Calculated properties

## Rb2MnSbF6 in I4/mmm, #139
r2SCAN+U results
Sb 5p orbital occupancy per atom: 1.7
VBM-referenced center of mass of the occupied Sb 5p partial DOS: -3.20 eV
F 2p orbital occupancy per atom: 5.7
VBM-referenced center of mass of the occupied F 2p partial DOS: -5.19 eV

## C2H2KN5O2 in P21/c
r2SCAN+rVV10 results
K 3p orbital occupancy per atom: 6.0
VBM-referenced center of mass of the occupied K 3p partial DOS: -10.88 eV
C 2p orbital occupancy per atom: 2.6
VBM-referenced center of mass of the occupied C 2p partial DOS: -5.03 eV
O 2p orbital occupancy per atom: 4.5
VBM-referenced center of mass of the occupied O 2p partial DOS: -2.68 eV

## monoclinic K2SnBr6
r2SCAN+rVV10 results
K 3p orbital occupancy per atom: 6.0
VBM-referenced center of mass of the occupied K 3p partial DOS: -11.82 eV
Sn 5s orbital occupancy per atom: 1.2
VBM-referenced center of mass of the occupied Sn 5s partial DOS: -7.14 eV
Sn 5p orbital occupancy per atom: 1.9
Br 4p orbital occupancy per atom: 5.4

## K5AtCl4 in R-3m, #166
r2SCAN+rVV10 results
K 3p orbital occupancy per atom: 6.0
VBM-referenced center of mass of the occupied K 3p partial DOS: -13.13 eV
At 6p orbital occupancy per atom: 5.7
VBM-referenced center of mass of the occupied At 6p partial DOS: -1.04 eV
Cl 3p orbital occupancy per atom: 5.8
VBM-referenced center of mass of the occupied Cl 3p partial DOS: -2.71 eV

## Y2Ir4Ga3Sn in P-4m2, #115
r²SCAN results
Ga 4p orbital occupancy per atom: 2.3
occupied Ga 4p band center relative to the Fermi level: -3.55 eV
Sn 5s orbital occupancy per atom: 1.3
occupied Sn 5s band center relative to the Fermi level: -8.42 eV
Sn 5p orbital occupancy per atom: 2.5
occupied Sn 5p band center relative to the Fermi level: -4.19 eV

## C13H14O5 in P2_1, #4
r2SCAN+rVV10 results
C 2p orbital occupancy per atom: 2.7
VBM-referenced center of mass of the occupied C 2p partial DOS: -5.04 eV
H 1s orbital occupancy per atom: 0.7
VBM-referenced center of mass of the occupied H 1s partial DOS: -5.56 eV
O 2p orbital occupancy per atom: 4.6
VBM-referenced center of mass of the occupied O 2p partial DOS: -3.75 eV

## C16Cl6F4 in P2_1/c, #14
r2SCAN+rVV10 results
C 2p orbital occupancy per atom: 2.4
VBM-referenced center of mass of the occupied C 2p partial DOS: -5.88 eV
Cl 3p orbital occupancy per atom: 5.0
VBM-referenced center of mass of the occupied Cl 3p partial DOS: -3.73 eV
F 2p orbital occupancy per atom: 5.1
VBM-referenced center of mass of the occupied F 2p partial DOS: -6.71 eV

## Cs3La2YTe6 in C2/m, #12
r2SCAN+rVV10 results
Cs 5p orbital occupancy per atom: 6.0
VBM-referenced center of mass of the occupied Cs 5p partial DOS: -8.38 eV
La 5d orbital occupancy per atom: 1.8
La 4f orbital occupancy per atom: 0.2
VBM-referenced center of mass of the occupied La 4f partial DOS: -0.73 eV
Y 4d orbital occupancy per atom: 1.8

## V2CSe in P6_3/mmc, #194
r²SCAN results
V 3d orbital occupancy per atom: 3.9
occupied V 3d band center relative to the Fermi level: -2.90 eV
C 2p orbital occupancy per atom: 3.4
occupied C 2p band center relative to the Fermi level: -4.47 eV
Se 4p orbital occupancy per atom: 4.5
occupied Se 4p band center relative to the Fermi level: -4.89 eV

## Gd3Mg3HgGa2 in P-62m, #189
r²SCAN results
Gd 5d orbital occupancy per atom: 2.3
occupied Gd 5d band center relative to the Fermi level: -1.57 eV
Gd 4f orbital occupancy per atom: 7.0
occupied Gd 4f band center relative to the Fermi level: -5.41 eV
Hg 5d orbital occupancy per atom: 9.9
occupied Hg 5d band center relative to the Fermi level: -7.83 eV

## Ag2CuSbS4 in I-42m
r²SCAN results
Ag 4d orbital occupancy per atom: 9.8
occupied Ag 4d band center relative to the Fermi level: -3.60 eV
Cu 3d orbital occupancy per atom: 9.7
occupied Cu 3d band center relative to the Fermi level: -1.93 eV
Sb 5s orbital occupancy per atom: 1.5
occupied Sb 5s band center relative to the Fermi level: -11.23 eV

## Pt5Zn2Sn in Pbam
r²SCAN results
Pt 5d orbital occupancy per atom: 9.2
occupied Pt 5d band center relative to the Fermi level: -3.33 eV
Zn 3d orbital occupancy per atom: 10
occupied Zn 3d band center relative to the Fermi level: -7.33 eV
Sn 5s orbital occupancy per atom: 1.4
occupied Sn 5s band center relative to the Fermi level: -8.86 eV